First-principles data

SevenNet-0 (machine-learned potential) predicts that niobium dioxide in P6₃/mmc (remark: doubtful: it includes the strain energy of another functional's geometry) has a formation enthalpy of -2.18 eV per atom. In experiments on NbO2 (I41/a), the formation enthalpy is -796.2 kJ/mol, or -2.751 eV/atom (298 K). LDA predicts that C2 Cu1 Na1 in P4/mmm (remark: doubtful: it includes the strain energy of another functional's geometry) has a formation enthalpy of 0.49 eV per atom. r2SCAN gives Au1 Sc1 Zn2 in F-43m a formation enthalpy of -0.49 eV per atom. r2SCAN gives Al3 Au4 Ga1 La2 in P-4m2 a formation enthalpy of -0.81 eV per atom. r2SCAN gives Ni1 Ru2 Sc4 in R-3m a formation enthalpy of -0.44 eV per atom. r2SCAN gives Cu5 Ni1 in P-3m1 a formation enthalpy of 0.01 eV per atom. r2SCAN+rVV10 predicts that Bi1 La4 Sb2 Te1 in P2/m has a formation enthalpy of -1.58 eV per atom. r2SCAN gives Cu1 Pt12 Zn3 in P4/mmm a formation enthalpy of -0.31 eV per atom. r2SCAN gives Na3SbS4 in I-43m a formation enthalpy of -0.95 eV per atom. r2SCAN predicts that Be1 S3 Te1 Zn3 in Cm has a formation enthalpy of -0.87 eV per atom. r2SCAN predicts that TaNi4B2 in Cmmm has a formation enthalpy of -0.39 eV per atom. r2SCAN gives Al1 Mg16 Sr2 in R3m a formation enthalpy of -0.05 eV per atom. r2SCAN+U+rVV10 predicts that C₅H₁₁MnNO₆ in Cc has a formation enthalpy of -0.76 eV per atom. r2SCAN predicts that Ce2 Ni1 Ru3 Si4 in P-4m2 has a formation enthalpy of -0.88 eV per atom. LDA predicts that Rb2CaMgSb2 in P-4m2 has a formation enthalpy of -0.74 eV per atom. PET-OMAD-S (machine-learned potential) predicts that Ba2Sc2AsP in Imma has a formation enthalpy of -0.94 eV per atom.